the Ba1 O3 Sn2 (0 1 0) surface (C2/c) (2 Sn termination above 2 O, from the bulk band edges) was studied in HSE, where its surface ionization potential (IP) equals 3.92 eV.
Within r2SCAN+rVV10, Ag1 Au1 Ba1 Sb2 (P4/nmm) is found to have a calculated density of 8.56 g/cc.
Within r2SCAN+rVV10, Mg1 Mo6 Te6 (C2/m) is found to have a Mo 4d orbital occupancy per atom of 5.2, a molybdenum 4d band centre (filled states only, Fermi level at zero) of -3.01 eV, a Te 5s orbital occupancy per atom of 1.8, a tellurium 5s band centre (filled states only, Fermi level at zero) of -11.87 eV, a Te 5p orbital occupancy per atom of 4.4 and a tellurium 5p band centre (filled states only, Fermi level at zero) of -3.45 eV.
Within r²SCAN, YScPtAu (P4mm) is found to have a lightness in the CIE L*a*b* color space of 71, an a* coordinate in CIELAB color space of 2, a b* value of 23 and a chroma C* of 23.
Within r²SCAN, Co1 Si1 Y1 (P4/nmm) is found to have a volume dependence of the magnetic moment, ∂ln m/∂ln V of 2.08 and a bulk modulus under hydrostatic loading of 95.2 GPa.
Within r²SCAN, the (110) surface of InGeSbO6 (P42nm) (ending in 2 O over O, from the bulk band edges) is found to have a surface ionization potential (IP) of 8.03 eV.
Ge1 Pb1 Si3 (R3m) was studied in HSE, where its calculated VBM–CBM gap equals 0.00 eV.
Within r²SCAN, the As1 Ga1 In1 N1 (0 1 0) surface (Cm) (5.5 Å thick layer) is found to have an average nearest-neighbor distance ⟨dNN⟩ of 2.087 angstrom, a vertical distance between the film's topmost and bottommost nuclei of 4.743 angstrom and a min. internuclear distance of 1.838 angstrom.
Within r2SCAN with HSE06 band edges, Ti at the Si position in hafnon (hafnium orthosilicate) (remark: further charges may be stable) is found to have an E_ZPL (hole capture, initial charge -1) of 5.71 eV, a dFC (hole capture, initial charge state -1) of 0.97 eV, an average phonon energy for hole capture in charge state -1 of 91 meV, a lower-bound estimate of the Huang–Rhys parameter S for hole trapping in charge state -1 of 10.6, a classical barrier for nonradiative hole capture in charge state -1 of 5.83 eV and an Eem (radiative h⁺ capture, initial charge -1) of 4.75 eV.
Within r²SCAN, iron diarsenide (Pnnm) is found to have a centre of the most intense infrared absorption band of 240 cm⁻¹, an IIR of the strongest band of 1126 km/mol, a total infrared intensity of 2501 km/mol and a maximum polar-mode LO frequency ωLO of 371 cm⁻¹.
Within r²SCAN, Y3CoRh (P21/m) is found to have a shear modulus G of 21.5 GPa, an E of 58.4 GPa, a Poisson's ratio (μ) of 0.36, a calculated density of 6.14 g/cc, a bulk modulus under hydrostatic loading of 64.8 GPa and an elastic anisotropy index Aᵁ of 0.62.
The (311) surface of YNi2 (Fd-3m) (ending in Y over 3 Ni) was studied in r²SCAN, where its work function Φ equals 3.32 eV.
Within PBEsol+DMFT, Ag2 In1 Sc1 Ti2 (I4mm) is found to have a max. long-lived d moment (PM state) of 1.107 Bohr magnetons, a largest instantaneous d-shell magnetic moment of 1.929 Bohr magnetons and an effective mass enhancement of 1.702.
Within r2SCAN + spin-orbit coupling, electrons in Bi3SbSe6 (P21/m) (remark: The undoped crystal's own electrons and holes change the coefficient by 10 μV/K or more up to 10¹⁸ per cm³ at 600 K and up to 10¹⁹ at 900 K, and the second set's often at heavier doping and lower temperature too. Those values hang on the gap, and on giving electrons and holes the same relaxation time. r2SCAN usually makes a gap too narrow. HSE06 gives these bands a gap of 0.86 eV) is found to have a peak relaxation-time-normalized power factor at 300 K of 6.0 ×10¹⁰ W/(m K² s), a peak relaxation-time-normalized power factor at 600 K of 10 ×10¹⁰ W/(m K² s) and a peak relaxation-time-normalized power factor at 900 K of 14 ×10¹⁰ W/(m K² s).
Within HSE, Cs6 Ge6 Tl6 Zn1 (R-3m) is found to have a calculated VBM–CBM gap of 0.77 eV.
Cu1 Ga4 La2 Zn3 (P-4m2) was studied in r²SCAN, where its E_f equals -0.55 eV/atom.
Within r2SCAN + spin-orbit coupling, hole carriers in Au1 K1 Se2 (P4/mbm) (remark: The undoped crystal's own electrons and holes change the coefficient by 10 μV/K or more up to 10¹⁹ per cm³ at 900 K, and the second set's often at heavier doping and lower temperature too. Those values, of which some even have their sign reversed, hang on the gap, and on giving electrons and holes the same relaxation time. r2SCAN usually makes a gap too narrow. HSE06 gives these bands a gap of 1.60 eV) is found to have a highest power factor normalised by the relaxation time at 300 K with a Seebeck coefficient of magnitude no less than 100 microvolts per K of 7.2 ×10¹⁰ W/(m K² s).
Ge1 Li2 S1 Se2 (Imm2) was studied in TPSS (remark: doubtful: it includes the strain energy of another functional's geometry), where its E_f equals -0.82 eV/atom.
Ba1 Bi2 Mg2 (P-3m1) was studied in r2SCAN+rVV10, where its stiffness coefficient c11 equals 70.4 GPa, its stiffness coefficient c12 equals 20.6 GPa, its stiffness coefficient c13 equals 20.7 GPa, its stiffness coefficient c33 equals 66.5 GPa, its stiffness coefficient c44 equals 27.7 GPa and its stiffness coefficient c14 equals 7.6 GPa.
C5H9N2O8Yb (C2221) was studied in r2SCAN+rVV10, where its stiffness coefficient c11 equals 75.0 GPa, its stiffness coefficient c12 equals 36.1 GPa, its stiffness coefficient c13 equals 31.5 GPa, its stiffness coefficient c22 equals 92.3 GPa, its stiffness coefficient c23 equals 48.6 GPa and its stiffness coefficient c33 equals 49.9 GPa.
Al4 Nb1 Ni2 Pt1 (R3m) was studied in GGA-PBEsol, where its atomic volume equals 13.7 Å³ per atom.
Within r2SCAN+U ΔSCF, scaled to measurement, Be2 O7 Si1 Y2 (P21) (site: Y1) is found to have a Ce³⁺ 5d → 4f emission band position of 2.80 eV.
Within r2SCAN+rVV10, Ag1 Se3 Tl1 Zr1 (P21/m) is found to have a shortest Ag–Se bond length of 2.60 angstrom, a shortest Zr–Se bond length of 2.65 angstrom and a shortest Tl–Se bond length of 3.26 angstrom.
Within r²SCAN, MgAgAu2Zn (P21/m) is found to have a calculated energy gap including spin-orbit interaction of 0.00 eV.